With MS2, we obtain for CaPb2Te3 in I4/mmm a V/N of 33.2 A^3/atom. Calculations on p-type conduction in Mg(HSeO₃)₂ in P2₁/c with HSE06 + SOC (remark: The holes are so heavy that they may hop rather than move in bands, which the calculation assumes) yield a thermoelectric power (TEP) at 600 K with doping of 1e+18 per cubic centimetre of 807 μV K⁻¹, a thermoelectric power (TEP) at 600 K with doping of 1e+19 per cubic centimetre of 609 μV K⁻¹, a thermoelectric power (TEP) at 600 K with doping of 1e+20 per cubic centimetre of 410 μV K⁻¹ and a thermoelectric power (TEP) at 600 K with doping of 1e+21 per cubic centimetre of 208 μV K⁻¹. Calculations on a 2D form of MnAs₂F₁₂ in P1̄ (N = 2 layers) with LDA+U yield a cleavage energy E_cl of 0.32 J m⁻². With HSE06 hybrid DFT, we obtain for Li₂Ni₃TeO₈ in C2/m a largest magnitude of the magnetisation integrated over one Ni-centred atomic sphere of 1.69 μB and a largest magnitude of the magnetisation integrated over one O-centred atomic sphere of 0.13 μB.